Simulation summary

Cs₃ZrTeBr₅ (space group Cmmm) | r2SCAN+rVV10 | total spin moment 0.00 μB per formula unit